Computed values

Q: What does r2SCAN+rVV10 give for Zr2CBr2 (P-3m1)?
A: The volume of the unit cell is 100.2 Å³ and the number of atoms in the cell is 5.

Q: What does GGA-PBE give for wurtzite InN (No. 186)?
A: The unit cell volume is 63.94 Å³ and the number of formula units Z is 2.

Q: What does PET-MAD-S 1.6 (machine-learned potential) give for Rh2Ta (No. 65)?
A: The unit-cell volume is 179.3 Å³ and the number of atoms in the cell is 12.

Q: What does PET-OMat-S (machine-learned potential) give for Sn2TiZr5 (No. 139)?
A: The unit-cell volume is 347.8 Å³ and the number of formula units Z is 2.

Task: estimate the MS-B86bl result for SnPtTi6 (No. 200).
Answer: unit cell volume (8 atoms) 134.6 Å³

Q: What does r²SCAN give for LaCoGeN (P4/nmm)?
A: The conventional cell volume (Z = 2) is 126.8 Å³ and the volume per atom is 15.84 Å³.

Q: What does HSE give for Cs2KLaH6 (Fm-3m)?
A: The unit cell volume (Z = 4) is 1000 Å³.

Q: What does r2SCAN+rVV10 give for Lu2SrSe4 (No. 62)?
A: The conventional cell volume is 735.8 Å³, the number of formula units Z is 4 and the volume per atom is 26.28 Å³.

Task: estimate the r²SCAN result for Al2Ga2AsSb3 (Pmm2).
Answer: volume of the unit cell (8 atoms) 219.8 Å³ and volume per atom 27.48 Å³

Q: What does DFT-LDA give for TiZr2GeO8 (No. 8)?
A: The conventional cell volume is 307.9 Å³ and the number of atoms in the cell is 24.

Task: estimate the GGA-PBE result for SnBa (No. 63).
Answer: unit cell volume (Z = 4) 324.4 Å³

Q: What does PBE+U give for tetragonal ZrO2?
A: The cell volume is 69.56 Å³ and the number of formula units Z is 2.

Q: What does GGA-PBEsol give for GaAl3N2As2 (No. 35)?
A: The cell volume is 252.8 Å³ and the number of formula units Z is 2.

Task: estimate the PBE+U result for α-MoO3 (No. 62) (remark: it relaxed far from the starting structure).
Answer: cell volume V (Z = 4) 242.7 Å³

Q: What does r²SCAN give for Sc4Ba3O9 (No. 148)?
A: The unit cell volume (hexagonal axes, Z = 3) is 691.2 Å³.

Q: What does GGA-PBE give for BaSrTi2O6 (Cm)?
A: The unit cell volume is 258.3 Å³ and the number of atoms in the cell is 20.

Q: What does r2SCAN+rVV10 give for C4H6N6O (No. 9)?
A: The volume of the conventional unit cell (68 atoms) is 617.4 Å³.

Task: estimate the GGA-PBE result for GaAuScHf (No. 216).
Answer: unit cell volume 311.2 Å³, number of atoms in the cell 16 and volume per atom 19.45 Å³

Task: estimate the r²SCAN result for Ag2Pt3 (No. 12).
Answer: volume of the unit cell 160.1 Å³ and number of formula units Z 2

Q: What does HSE give for Nb2Ta2CaNa2O8 (No. 38)?
A: The cell volume (30 atoms) is 347.7 Å³.

Task: estimate the GGA-PBEsol result for Bi2AlTl (No. 123).
Answer: conventional cell volume (Z = 1) 110.1 Å³

Q: What does r²SCAN give for In3Ir3Ge4 (No. 229)?
A: The volume of the unit cell is 737.6 Å³ and the number of formula units Z is 4.

Task: estimate the PET-MAD-S 1.6 (machine-learned potential) result for rock-salt CdS (Fm-3m).
Answer: cell volume V (Z = 4) 161.6 Å³

Q: What does HSE give for Mg6S2Te3Se (Cm)?
A: The volume of the conventional unit cell is 684.4 Å³ and the number of formula units Z is 2.